Calculated properties

Compound & Space group & Case & Functional & Remark & Result \\
\hline
Cs3RbS2 & P-4m2 & - & r²SCAN & - & frequency of the lowest Γ-point optical mode (negative values denote imaginary frequencies) 37.90 cm-1; directionally averaged lattice thermal conductivity κL at room temperature 1.116 W/m-K; κL (⊥ c, 300 K) 1.135 W/m-K; lattice thermal conductivity parallel to c (300 K) 1.079 W/m-K; orientation-averaged phonon thermal conductivity at room temperature for isotopically pure material 1.117 W/m-K \\
tetragonal V3NbSc4Si4 & I-42m, tetragonal & - & r²SCAN & - & frequency of the lowest Γ-point optical mode (negative values denote imaginary frequencies) 139.5 cm-1 \\
tetragonal InCuSr2O3S & P4/nmm, tetragonal & - & MACE-MPA-0 (machine-learned potential) & - & frequency of the lowest Γ-point optical mode (negative values denote imaginary frequencies) -69.89 cm-1 \\
tetragonal Pb2HfBaO6 & P4mm, tetragonal & - & HSE & - & frequency of the lowest Γ-point optical mode (negative values denote imaginary frequencies) -94.82 cm-1 \\
rhombohedral ZrLa2MgO6 & R-3, rhombohedral & - & GAM & - & frequency of the lowest Γ-point optical mode (negative values denote imaginary frequencies) -37.53 cm-1 \\
alpha-Bi2SeO5 & Aem2 & - & rVV10 & - & frequency of the lowest Γ-point optical mode (negative values denote imaginary frequencies) 11.05 cm-1 \\
tetragonal BiKFr2H2F4 & I4/mmm, tetragonal & - & PET-MAD-S 1.6 (machine-learned potential) & - & frequency of the lowest Γ-point optical mode (negative values denote imaginary frequencies) 22.40 cm-1 \\
γ-GaSe & R3m, rhombohedral & applied [11-20]–[1-100] shear of +4.5% & r²SCAN+D3(BJ) & - & frequency of the lowest Γ-point optical mode (negative values denote imaginary frequencies) 58.62 cm-1 \\
tetragonal Zn4CaSe5 & I-4m2, tetragonal & - & GGA-PBEsol & - & frequency of the lowest Γ-point optical mode (negative values denote imaginary frequencies) 20.23 cm-1; average high-frequency dielectric constant 6.720; static refractive index n(0) averaged over directions 2.592 \\
orthorhombic Zn3Cu2Ni3 & Immm, orthorhombic & - & PET-OMat-S (machine-learned potential) & - & frequency of the lowest Γ-point optical mode (negative values denote imaginary frequencies) -47.55 cm-1 \\
wurtzite BeS & - & - & GGA-PBEsol & - & frequency of the lowest Γ-point optical mode (negative values denote imaginary frequencies) 156.4 cm-1; directionally averaged lattice thermal conductivity κL at room temperature 152.3 W/m-K; κL (⊥ c, 300 K) 156.8 W/m-K; lattice thermal conductivity parallel to c (300 K) 143.2 W/m-K; orientation-averaged phonon thermal conductivity at room temperature for isotopically pure material 166.0 W/m-K \\
rhombohedral NiPtTi2Ge2 & R3m, rhombohedral & - & GGA-PBEsol & - & frequency of the lowest Γ-point optical mode (negative values denote imaginary frequencies) 109.5 cm-1 \\
Ga4AlN4As & I-4m2 & - & MACE-MPA-0 (machine-learned potential) & doubtful: it relaxed to a cell whose proportions differ from the given one's by over 8% & frequency of the lowest Γ-point optical mode (negative values denote imaginary frequencies) 67.29 cm-1 \\
TiTaCoAl5 & P4/mmm & - & GGA-PBEsol & not the ground state & frequency of the lowest Γ-point optical mode (negative values denote imaginary frequencies) 111.7 cm-1 \\
tetragonal RuZnCaSi2 & I-4m2, tetragonal & - & MACE-MPA-0 (machine-learned potential) & - & frequency of the lowest Γ-point optical mode (negative values denote imaginary frequencies) 123.9 cm-1 \\
cubic Si & Ia-3, cubic & P = 8 GPa & SG4 & - & frequency of the lowest Γ-point optical mode (negative values denote imaginary frequencies) 99.80 cm-1 \\